First-principles data

We ran r2SCAN with spin–orbit coupling on holes in In3AsS3 in Cm (remark: The undoped crystal's own electrons and holes change the coefficient by 10 μV/K or more up to 10¹⁹ per cm³ at 900 K, and the second set's often at heavier doping and lower temperature too. Those values hang on the gap, and on giving electrons and holes the same relaxation time. r2SCAN usually makes a gap too narrow. HSE06 gives these bands a gap of 1.25 eV) and found that its thermopower at 600 K for a doping level of 1e+18 cm⁻³ is 649 μV/K, its thermopower at 600 K for a doping level of 1e+19 cm⁻³ is 454 μV/K, its thermopower at 600 K for a doping level of 1e+20 cm⁻³ is 256 μV/K and its thermopower at 600 K for a doping level of 1e+21 cm⁻³ is 63 μV/K. When electrons in Tl2CdSnTe4 in I-42m is calculated with HSE06 with spin–orbit coupling, the thermopower at 600 K for a doping level of 1e+18 cm⁻³ is -565 μV/K, the thermopower at 600 K for a doping level of 1e+19 cm⁻³ is -372 μV/K, the thermopower at 600 K for a doping level of 1e+20 cm⁻³ is -191 μV/K and the thermopower at 600 K for a doping level of 1e+21 cm⁻³ is -60 μV/K. We ran r2SCAN with spin–orbit coupling on holes in Hg4Te3S in P-4m2 (remark: The undoped crystal's own electrons and holes change the coefficient by 10 μV/K or more up to 10¹⁹ per cm³ at 300 K, up to 10²⁰ at 600 K and up to 10²⁰ at 900 K, and the second set's often at heavier doping and lower temperature too. Those values, of which some even have their sign reversed, hang on the gap, and on giving electrons and holes the same relaxation time. r2SCAN usually makes a gap too narrow) and found that its thermopower at 600 K for a doping level of 1e+18 cm⁻³ is -52 μV/K, its thermopower at 600 K for a doping level of 1e+19 cm⁻³ is 10 μV/K, its thermopower at 600 K for a doping level of 1e+20 cm⁻³ is 146 μV/K and its thermopower at 600 K for a doping level of 1e+21 cm⁻³ is 59 μV/K. When conduction electrons in tetragonal As2O5 is calculated with r2SCAN with spin–orbit coupling, the thermopower at 600 K for a doping level of 1e+18 cm⁻³ is -465 μV/K, the thermopower at 600 K for a doping level of 1e+19 cm⁻³ is -270 μV/K and the thermopower at 600 K for a doping level of 1e+20 cm⁻³ is -104 μV/K. When holes in fluorite-type RaF2 is calculated with HSE06 with spin–orbit coupling, the thermopower at 600 K for a doping level of 1e+18 cm⁻³ is 855 μV/K, the thermopower at 600 K for a doping level of 1e+19 cm⁻³ is 657 μV/K, the thermopower at 600 K for a doping level of 1e+20 cm⁻³ is 459 μV/K and the thermopower at 600 K for a doping level of 1e+21 cm⁻³ is 262 μV/K. When conduction electrons in CaAuSb in P63/mmc is calculated with r2SCAN with spin–orbit coupling (remark: The undoped crystal's own electrons and holes change the coefficient by 10 μV/K or more up to 10²⁰ per cm³ at 300 K, up to 10²⁰ at 600 K and up to 10²¹ at 900 K, and the second set's often at heavier doping and lower temperature too. Those values, of which some even have their sign reversed, hang on the overlap, and on giving electrons and holes the same relaxation time. r2SCAN can close a real gap), the thermopower at 600 K for a doping level of 1e+19 cm⁻³ is 1 μV/K, the thermopower at 600 K for a doping level of 1e+20 cm⁻³ is -40 μV/K and the thermopower at 600 K for a doping level of 1e+21 cm⁻³ is -81 μV/K. When conduction electrons in normal spinel MgIn2S4 is calculated with HSE06 with spin–orbit coupling, the thermopower at 600 K for a doping level of 1e+18 cm⁻³ is -560 μV/K, the thermopower at 600 K for a doping level of 1e+19 cm⁻³ is -362 μV/K, the thermopower at 600 K for a doping level of 1e+20 cm⁻³ is -177 μV/K and the thermopower at 600 K for a doping level of 1e+21 cm⁻³ is -55 μV/K. We ran HSE06 with spin–orbit coupling on conduction electrons in Sr2PdZrO6 in P21/c and found that its thermopower at 600 K for a doping level of 1e+18 cm⁻³ is -696 μV/K, its thermopower at 600 K for a doping level of 1e+19 cm⁻³ is -498 μV/K, its thermopower at 600 K for a doping level of 1e+20 cm⁻³ is -299 μV/K and its thermopower at 600 K for a doping level of 1e+21 cm⁻³ is -106 μV/K. When holes in BaF4 in P21/m is calculated with r2SCAN with spin–orbit coupling, the thermopower at 600 K for a doping level of 1e+18 cm⁻³ is 832 μV/K, the thermopower at 600 K for a doping level of 1e+19 cm⁻³ is 634 μV/K, the thermopower at 600 K for a doping level of 1e+20 cm⁻³ is 435 μV/K and the thermopower at 600 K for a doping level of 1e+21 cm⁻³ is 237 μV/K. When electrons in chalcopyrite CuBSe2 in I-42d is calculated with HSE06 with spin–orbit coupling, the thermopower at 600 K for a doping level of 1e+18 cm⁻³ is -493 μV/K, the thermopower at 600 K for a doping level of 1e+19 cm⁻³ is -301 μV/K, the thermopower at 600 K for a doping level of 1e+20 cm⁻³ is -157 μV/K and the thermopower at 600 K for a doping level of 1e+21 cm⁻³ is -71 μV/K. We ran HSE06 with spin–orbit coupling on holes in rock-salt SrTe and found that its thermopower at 600 K for a doping level of 1e+18 cm⁻³ is 549 μV/K, its thermopower at 600 K for a doping level of 1e+19 cm⁻³ is 352 μV/K, its thermopower at 600 K for a doping level of 1e+20 cm⁻³ is 168 μV/K and its thermopower at 600 K for a doping level of 1e+21 cm⁻³ is 54 μV/K. When conduction electrons in BaCa2(CO3)2F2 in Cmcm is calculated with HSE06 with spin–orbit coupling, the thermopower at 600 K for a doping level of 1e+18 cm⁻³ is -679 μV/K, the thermopower at 600 K for a doping level of 1e+19 cm⁻³ is -481 μV/K, the thermopower at 600 K for a doping level of 1e+20 cm⁻³ is -285 μV/K and the thermopower at 600 K for a doping level of 1e+21 cm⁻³ is -104 μV/K. We ran HSE06 with spin–orbit coupling on conduction electrons in AgBO2 in I-42d and found that its thermopower at 600 K for a doping level of 1e+18 cm⁻³ is -490 μV/K, its thermopower at 600 K for a doping level of 1e+19 cm⁻³ is -295 μV/K and its thermopower at 600 K for a doping level of 1e+20 cm⁻³ is -122 μV/K. We ran HSE06 with spin–orbit coupling on holes in BaMgSe2 in Cmcm and found that its thermopower at 600 K for a doping level of 1e+18 cm⁻³ is 610 μV/K, its thermopower at 600 K for a doping level of 1e+19 cm⁻³ is 413 μV/K, its thermopower at 600 K for a doping level of 1e+20 cm⁻³ is 225 μV/K and its thermopower at 600 K for a doping level of 1e+21 cm⁻³ is 87 μV/K. We ran HSE06 with spin–orbit coupling on holes in Mg2ZrO4 in C2/m and found that its thermopower at 600 K for a doping level of 1e+18 cm⁻³ is 721 μV/K, its thermopower at 600 K for a doping level of 1e+19 cm⁻³ is 524 μV/K, its thermopower at 600 K for a doping level of 1e+20 cm⁻³ is 333 μV/K and its thermopower at 600 K for a doping level of 1e+21 cm⁻³ is 185 μV/K. When holes in SrGe6N8 in Imm2 is calculated with HSE06 with spin–orbit coupling, the thermopower at 600 K for a doping level of 1e+18 cm⁻³ is 741 μV/K, the thermopower at 600 K for a doping level of 1e+19 cm⁻³ is 543 μV/K, the thermopower at 600 K for a doping level of 1e+20 cm⁻³ is 345 μV/K and the thermopower at 600 K for a doping level of 1e+21 cm⁻³ is 154 μV/K. We ran HSE06 with spin–orbit coupling on conduction electrons in BaCu2GeS4 in P3121 and found that its thermopower at 600 K for a doping level of 1e+18 cm⁻³ is -592 μV/K, its thermopower at 600 K for a doping level of 1e+19 cm⁻³ is -395 μV/K, its thermopower at 600 K for a doping level of 1e+20 cm⁻³ is -207 μV/K and its thermopower at 600 K for a doping level of 1e+21 cm⁻³ is -65 μV/K. When electrons in Cu2CdGeTe2S2 in Fmm2 is calculated with r2SCAN with spin–orbit coupling (remark: The undoped crystal's own electrons and holes change the coefficient by 10 μV/K or more up to 10¹⁹ per cm³ at 600 K and up to 10¹⁹ at 900 K, and the second set's often at heavier doping and lower temperature too. Those values hang on the gap, and on giving electrons and holes the same relaxation time. r2SCAN usually makes a gap too narrow. HSE06 gives these bands a gap of 0.72 eV), the thermopower at 600 K for a doping level of 1e+18 cm⁻³ is -127 μV/K, the thermopower at 600 K for a doping level of 1e+19 cm⁻³ is -211 μV/K and the thermopower at 600 K for a doping level of 1e+20 cm⁻³ is -104 μV/K. We ran HSE06 with spin–orbit coupling on holes in YSc2N3 in P-3m1 and found that its thermopower at 600 K for a doping level of 1e+18 cm⁻³ is 584 μV/K, its thermopower at 600 K for a doping level of 1e+19 cm⁻³ is 388 μV/K, its thermopower at 600 K for a doping level of 1e+20 cm⁻³ is 205 μV/K and its thermopower at 600 K for a doping level of 1e+21 cm⁻³ is 71 μV/K. We ran r2SCAN with spin–orbit coupling on electrons in Bi7O5F11 in C2 and found that its thermopower at 600 K for a doping level of 1e+18 cm⁻³ is -698 μV/K, its thermopower at 600 K for a doping level of 1e+19 cm⁻³ is -500 μV/K, its thermopower at 600 K for a doping level of 1e+20 cm⁻³ is -304 μV/K and its thermopower at 600 K for a doping level of 1e+21 cm⁻³ is -122 μV/K. When conduction electrons in ZnIn2Se4 in I-4 is calculated with HSE06 with spin–orbit coupling, the thermopower at 600 K for a doping level of 1e+18 cm⁻³ is -348 μV/K, the thermopower at 600 K for a doping level of 1e+19 cm⁻³ is -166 μV/K and the thermopower at 600 K for a doping level of 1e+20 cm⁻³ is -52 μV/K. When holes in Ca2ScTaO6 in P21/c is calculated with r2SCAN with spin–orbit coupling, the thermopower at 600 K for a doping level of 1e+18 cm⁻³ is 853 μV/K, the thermopower at 600 K for a doping level of 1e+19 cm⁻³ is 654 μV/K, the thermopower at 600 K for a doping level of 1e+20 cm⁻³ is 457 μV/K and the thermopower at 600 K for a doping level of 1e+21 cm⁻³ is 268 μV/K. When conduction electrons in monoclinic CaGe2O5 is calculated with r2SCAN with spin–orbit coupling, the thermopower at 600 K for a doping level of 1e+18 cm⁻³ is -452 μV/K, the thermopower at 600 K for a doping level of 1e+19 cm⁻³ is -258 μV/K and the thermopower at 600 K for a doping level of 1e+20 cm⁻³ is -96 μV/K. We ran HSE06 with spin–orbit coupling on holes in TaAs2 in C2/m and found that its thermopower at 600 K for a doping level of 1e+18 cm⁻³ is -26 μV/K, its thermopower at 600 K for a doping level of 1e+19 cm⁻³ is -20 μV/K, its thermopower at 600 K for a doping level of 1e+20 cm⁻³ is 46 μV/K and its thermopower at 600 K for a doping level of 1e+21 cm⁻³ is 60 μV/K. We ran r2SCAN with spin–orbit coupling on holes in Te2SO7 in Pmn21 and found that its thermopower at 600 K for a doping level of 1e+18 cm⁻³ is 733 μV/K, its thermopower at 600 K for a doping level of 1e+19 cm⁻³ is 534 μV/K, its thermopower at 600 K for a doping level of 1e+20 cm⁻³ is 338 μV/K and its thermopower at 600 K for a doping level of 1e+21 cm⁻³ is 150 μV/K. When conduction electrons in brucite (Mg(OH)2) is calculated with r2SCAN with spin–orbit coupling, the thermopower at 600 K for a doping level of 1e+18 cm⁻³ is -482 μV/K, the thermopower at 600 K for a doping level of 1e+19 cm⁻³ is -287 μV/K and the thermopower at 600 K for a doping level of 1e+20 cm⁻³ is -116 μV/K. We ran r2SCAN with spin–orbit coupling on conduction electrons in Ba3Sr3Sb2N2 in P63/mmc (remark: The undoped crystal's own electrons and holes change the coefficient by 10 μV/K or more up to 10¹⁸ per cm³ at 900 K, and the second set's often at heavier doping and lower temperature too. Those values hang on the gap, and on giving electrons and holes the same relaxation time. r2SCAN usually makes a gap too narrow. HSE06 gives these bands a gap of 1.25 eV) and found that its thermopower at 600 K for a doping level of 1e+18 cm⁻³ is -582 μV/K, its thermopower at 600 K for a doping level of 1e+19 cm⁻³ is -386 μV/K, its thermopower at 600 K for a doping level of 1e+20 cm⁻³ is -206 μV/K and its thermopower at 600 K for a doping level of 1e+21 cm⁻³ is -72 μV/K. When holes in elpasolite Cs2NaBiF6 in Fm-3m is calculated with HSE06 with spin–orbit coupling (remark: The holes are so heavy that they may hop rather than move in bands, which the calculation assumes), the thermopower at 600 K for a doping level of 1e+18 cm⁻³ is 826 μV/K, the thermopower at 600 K for a doping level of 1e+19 cm⁻³ is 628 μV/K, the thermopower at 600 K for a doping level of 1e+20 cm⁻³ is 429 μV/K and the thermopower at 600 K for a doping level of 1e+21 cm⁻³ is 226 μV/K. We ran HSE06 with spin–orbit coupling on conduction electrons in SrBi2Ta2O9 in Cmc21 and found that its thermopower at 600 K for a doping level of 1e+18 cm⁻³ is -622 μV/K, its thermopower at 600 K for a doping level of 1e+19 cm⁻³ is -424 μV/K, its thermopower at 600 K for a doping level of 1e+20 cm⁻³ is -232 μV/K and its thermopower at 600 K for a doping level of 1e+21 cm⁻³ is -87 μV/K. When conduction electrons in WMoSeS3 in P3m1 is calculated with HSE06 with spin–orbit coupling, the thermopower at 600 K for a doping level of 1e+18 cm⁻³ is -530 μV/K, the thermopower at 600 K for a doping level of 1e+19 cm⁻³ is -332 μV/K, the thermopower at 600 K for a doping level of 1e+20 cm⁻³ is -142 μV/K and the thermopower at 600 K for a doping level of 1e+21 cm⁻³ is -88 μV/K. We ran r2SCAN with spin–orbit coupling on holes in MgHfN2 in I41/amd and found that its thermopower at 600 K for a doping level of 1e+18 cm⁻³ is 590 μV/K, its thermopower at 600 K for a doping level of 1e+19 cm⁻³ is 394 μV/K, its thermopower at 600 K for a doping level of 1e+20 cm⁻³ is 213 μV/K and its thermopower at 600 K for a doping level of 1e+21 cm⁻³ is 92 μV/K. We ran r2SCAN with spin–orbit coupling on holes in LuNbO4 in C2/m (remark: The holes are so heavy that they may hop rather than move in bands, which the calculation assumes) and found that its thermopower at 600 K for a doping level of 1e+18 cm⁻³ is 840 μV/K, its thermopower at 600 K for a doping level of 1e+19 cm⁻³ is 642 μV/K, its thermopower at 600 K for a doping level of 1e+20 cm⁻³ is 444 μV/K and its thermopower at 600 K for a doping level of 1e+21 cm⁻³ is 245 μV/K.